At the r2SCAN+rVV10 level, GePbSe2 (P21/m) shows a unit cell volume of 211.7 Å³ and a number of formula units Z of 2.
At the r2SCAN level, MnRhPtIn (I-4m2) shows a unit cell volume (8 atoms) of 125.4 Å³.
At the PBEsol level, NiSi2 (Fm-3m) shows a unit cell volume of 156.5 Å³, a number of atoms in the cell of 12 and a volume per atom of 13.04 Å³.
According to SevenNet-0 (machine-learned potential), Fe6Ga4Si3Ge5 (Amm2) has a volume of the unit cell of 485.2 Å³ and a number of formula units Z of 2.
According to PET-OMAD-S (machine-learned potential), δ-AuSn has a conventional cell volume (4 atoms) of 89.98 Å³ and a volume per atom of 22.50 Å³.
At the r2SCANh level, In2O7Po2 (Fd-3m) shows a cell volume V (Z = 8) of 1170 Å³ and a volume per atom of 13.30 Å³.
According to r2SCAN+D3(BJ)-ATM, IrLiSnTi (F-43m) has a unit cell volume of 244.6 Å³, a number of formula units Z of 4 and a volume per atom of 15.29 Å³.
At the SOGGA level, Zr4Mg (C2/m) shows a cell volume V (Z = 2) of 219.9 Å³ and a volume per atom of 21.99 Å³.
At the r2SCAN+rVV10 level, AuCo2CuSn4 (P-3m1) shows a volume of the unit cell of 145.4 Å³ and a number of formula units Z of 1.
According to PBEsol, BaO6PbSn2 (P4/mmm) has a unit cell volume of 137.6 Å³, a number of atoms in the cell of 10 and a volume per atom of 13.76 Å³.
At the GFN1-xTB (tight binding) level, C7Ge8Sn (P3m1) shows a volume of the unit cell of 236.4 Å³ and a number of formula units Z of 1.
At the r2SCAN level, N3SbZn2 (Imm2) shows a cell volume V of 154.6 Å³ and a number of formula units Z of 2.
According to r2SCAN+rVV10, Ca3PbTe4 (Cmmm) has a unit cell volume (16 atoms) of 523.4 Å³.
At the r2SCAN level, Ca2Pt3Sb (R-3m) shows a volume of the unit cell (hexagonal axes) of 358.3 Å³ and a number of atoms in the cell of 18.
According to r2SCAN, Eu2H5Ir (I4mm) has a unit cell volume (16 atoms) of 210.4 Å³.
At the PET-OMAD-S (machine-learned potential) level, Cd5Hg2Mg3S2Se8 (Pm) shows a cell volume V (20 atoms) of 538.6 Å³.